Computed values

compound, space group, method, result
Ca2Au5Al2, "P4/mmm, #123", DFT-LDA, unit cell volume 171.5 Å³; number of atoms in the cell 9
La4Y4Bi3Sb, "I4mm, #107", HISS, unit cell volume 772.7 Å³; number of atoms in the cell 24
ordered GaAlTe0.5S1.5Se, "P1, #1", DFT (PBEsol), unit cell volume 242.6 Å³; number of atoms in the cell 10
Al3B5N8, P3m1, r2SCAN+D3(BJ), unit cell volume 161.8 Å³; number of atoms in the cell 16
alpha-Ga2O3, R-3c, DFT (PBEsol), unit cell volume (hexagonal axes) 291.8 Å³; number of atoms in the cell 30
AcPdSi3, "I4mm, #107", r2SCAN meta-GGA, unit cell volume 193.2 Å³; number of formula units Z 2; volume per atom 19.32 Å³
α-TiNBr, Pmmn, PET-MAD-S 1.6+D3(BJ) (machine-learned potential), unit cell volume 108.9 Å³; number of atoms in the cell 6
KNaAg2Se2, P-3m1, PET-MAD-S 1.6 (machine-learned potential), unit cell volume 149.4 Å³; number of atoms in the cell 6
BaC2O4·H2O, C2/m, r2SCAN+rVV10, unit cell volume (Z = 4) 456.4 Å³
Mn2Sn, "P-62m, #189", MACE-MPA-0 (machine-learned potential), unit cell volume (9 atoms) 148.8 Å³
HgSb2S4, C2/m, r2SCAN+rVV10, unit cell volume 699.3 Å³; number of atoms in the cell 28
Sr3Zn2O4Cl2, "I4/mmm, #139", r2SCAN meta-GGA, unit cell volume 363.2 Å³; number of formula units Z 2
Nb5P6, "P63/mcm, #193", DFT (PBEsol), unit cell volume 360.8 Å³; number of formula units Z 2
BaNi4O8, "R-3m, #166", HSE06 hybrid DFT, unit cell volume (hexagonal axes) 526.9 Å³; number of atoms in the cell 39
HfNbN2, "P3m1, #156", DFT (PBE), unit cell volume (4 atoms) 56.40 Å³
SnMoS2Se2, "P3m1, #156", PBE+D3(BJ), unit cell volume 124.1 Å³; number of atoms in the cell 6; volume per atom 20.69 Å³
Cu2AuZn, "P4/nmm, #129", r2SCAN meta-GGA, unit cell volume 108.9 Å³; number of atoms in the cell 8; volume per atom 13.61 Å³
W5Cu, "P4/mmm, #123", r2SCAN meta-GGA, unit cell volume 91.36 Å³; number of formula units Z 1
perovskite barium stannate, -, DFT (PBEsol), unit cell volume (5 atoms) 70.58 Å³
Nb2VO6, P21/c, r2SCAN+U, unit cell volume 208.6 Å³; number of formula units Z 2; volume per atom 11.59 Å³
Sn2Sb2Se5, "Cm, #8", WC, unit cell volume (18 atoms) 508.7 Å³
HfZr2PtSe8, "C2/m, #12", rev-vdW-DF2, unit cell volume (48 atoms) 1162 Å³; volume per atom 24.20 Å³
Zn2HfO4, "P4122, #91", r2SCAN meta-GGA, unit cell volume (Z = 4) 327.9 Å³; volume per atom 11.71 Å³
ZrTiSi2O8, P-4m2, PW91, unit cell volume 269.0 Å³; number of formula units Z 1
K2NaAlAs2, "Ibam, #72", r2SCAN+rVV10, unit cell volume 638.6 Å³; number of formula units Z 4
CuMnF4, "Cmmm, #65", PBE+U, unit cell volume (12 atoms) 151.4 Å³
IrPtAl2, "P4/mmm, #123", PET-OMat-S (machine-learned potential), unit cell volume (4 atoms) 57.05 Å³
Fe6Cu2Al, R-3, r2SCAN meta-GGA, unit cell volume (hexagonal axes) 319.1 Å³; number of atoms in the cell 27; volume per atom 11.82 Å³
HfTi2N2, Immm, r2SCAN meta-GGA, unit cell volume 123.0 Å³; number of formula units Z 2
gray antimony (Sb), -, DFT (PBEsol), unit cell volume (hexagonal axes) 179.2 Å³; number of atoms in the cell 6
Pb2SnS3, "Pmmn, #59", DFT (PBEsol), unit cell volume 300.7 Å³; number of formula units Z 2
YCoRuP2, I-4m2, r2SCAN meta-GGA, unit cell volume 145.3 Å³; number of formula units Z 2